DFT results

GGA-PBEsol predicts that ordered LuZnAl2Si0.5Ge0.5 [Amm2] has a density of 6.536 g/cm³, a mean distance to the nearest neighbour of 2.534 Å, a lattice constant a of 5.666 Å, a lattice constant b of 5.673 Å, a lattice constant c of 10.90 Å and a mean distance from the Lu site to its 16 nearest neighbours of 3.224 Å.
a learned potential gives glassy Si0.64Y0.3Ti0.06O1.85 a density of 3.176 g/cm³, a number density of 70.706 atoms/nm³ and a mean coordination of the cations of 4.798.
r²SCAN gives Li2CdSiSeTe3 [Cm] a density of 4.445 g/cm³, a mean distance to the nearest neighbour of 2.493 Å, a lattice constant a of 8.551 Å, a lattice constant b of 8.721 Å, a lattice constant c of 7.444 Å and a β of the conventional cell of 124.0 °.
HSE06+D3 predicts that PGaO2S [P4mm] has a density of 4.136 g/cm³, a mean distance to the nearest neighbour of 2.011 Å, a lattice constant a of 3.492 Å, a lattice constant c of 5.425 Å and a mean distance from the P site to its 4 nearest neighbours of 2.022 Å.
r²SCAN predicts that Cr3Si-type Nb3Sb (-1.2% biaxial strain in the (110) plane) has a density of 9.155 g/cm³, a mean distance to the nearest neighbour of 2.700 Å, a shortest distance from Nb to its first shell of neighbours of 2.609 Å, a longest distance from Nb to its first shell of neighbours of 3.261 Å and a strain normal to the (110) plane of 1.070 %. In the lab, unstrained Nb3Sb (β-W, Pm-3n) shows a density of 8.83 g/cm³.
r²SCAN predicts that SrLa2Rh9 [R-3m] has a density of 9.87 g/cm³.
r²SCAN+rVV10 predicts that amorphous 56.1Ta<sub>2</sub>O<sub>5</sub>·37.4SiO<sub>2</sub>·6.5Al<sub>2</sub>O<sub>3</sub> (remark: a learned potential made the glass) has a density of 5.995 g/cm³, a Young's modulus of 81.393 GPa, a mean coordination of the cations of 5.005, a mean bond length of 1.868 Å and a formation energy of -3.008 eV/atom.
r²SCAN predicts that non-crystalline W0.64Y0.36 (remark: a learned potential made the glass) has a density of 11.426 g/cm³, a mean coordination of 12.44, a mean bond length of 3.123 Å and a formation energy of 0.421 eV/atom.
r²SCAN gives SrCuS2O6 [P21] a density of 3.79 g/cm³, an energy above competing phases of 55 meV/atom, a cohesive energy of 4.66 eV/atom and a states at Fermi level of 0.08 per eV per atom.
HSE06+D3 predicts that LuSbBr6 [C2] has a density of 4.539 g/cm³, a mean distance to the nearest neighbour of 2.762 Å, a lattice constant a of 7.060 Å, a lattice constant b of 12.23 Å, a lattice constant c of 6.971 Å and a β of the conventional cell of 109.4 °.
r²SCAN+rVV10 predicts that Y4Te3Se2S2 [C2/m] has a density of 5.08 g/cm³, an energy above competing phases of 13 meV/atom and a cohesive energy of 5.22 eV/atom.
r²SCAN+rVV10 gives glassy silicon aluminum hafnium oxynitride (Al/(Si+Al+Hf) = 0.31, Hf/(Si+Al+Hf) = 0.29, N/(N+O) = 0.5) (remark: a learned potential made the glass) a density of 5.22 g/cm³.
r²SCAN+rVV10 gives glassy hafnium zirconium oxynitride (Zr/(Hf+Zr) = 0.13, N/(N+O) = 0.06) (remark: a learned potential made the glass) a density of 8.92 g/cm³.
r²SCAN predicts that Fe3NiSi [R3m] has a density of 7.52 g/cm³, an energy above competing phases of 58 meV/atom, a cohesive energy of 4.86 eV/atom and a states at Fermi level of 0.71 per eV per atom.
r²SCAN predicts that Na4Ca2MgGe2N6 [C2/m] has a density of 3.52 g/cm³, an energy above competing phases of 36 meV/atom and a cohesive energy of 3.63 eV/atom.
r²SCAN predicts that non-crystalline Co0.63Fe0.26B0.11 (remark: a learned potential made the glass) has a density of 8.26 g/cm³.
a learned potential gives glassy Si0.32La0.28Al0.24Mg0.16O1.58 a density of 3.905 g/cm³, a number density of 72.681 atoms/nm³ and a mean coordination of the cations of 5.081.
r²SCAN+rVV10 gives glassy Hf0.78La0.14Si0.08O1.93 (remark: a learned potential made the glass) a density of 8.346 g/cm³, a Young's modulus of 119.354 GPa, a mean coordination of the cations of 6.267, a mean bond length of 2.140 Å and a formation energy of -3.685 eV/atom.
r²SCAN+U gives NiCoIr2O6 [Pmn21] a density of 9.74 g/cm³, an energy above competing phases of 54 meV/atom and a states at Fermi level of 0.30 per eV per atom.
r²SCAN+rVV10 gives BaSn3S4 [Pm] a density of 4.89 g/cm³, an energy above competing phases of 43 meV/atom and a cohesive energy of 4.11 eV/atom.
r²SCAN+D4 gives TaWSe4 [P3m1] a density of 8.69 g/cm³, an energy above competing phases of 40 meV/atom and a states at Fermi level of 0.26 per eV per atom. In experiments on W0.50Ta0.50Se2 (alloy, CdCl2 type, R-3m), the density is 8.999 g/cm³ (powder, X-ray density).
r²SCAN predicts that Ba2Cd2(PO4)2(TeO3) [P21/c] has a density of 5.06 g/cm³, an energy above competing phases of 20 meV/atom and a cohesive energy of 4.92 eV/atom.
r²SCAN predicts that NdMnB4 [Pbam] has a density of 6.40 g/cm³, an energy above competing phases of 36 meV/atom and a states at Fermi level of 0.26 per eV per atom.
r²SCAN+rVV10 predicts that amorphous Si47B29Al16Ge8 oxide (remark: a learned potential made the glass) has a density of 2.307 g/cm³, a Young's modulus of 56.871 GPa, a mean coordination of the cations of 3.774, a mean bond length of 1.598 Å and a formation energy of -2.762 eV/atom.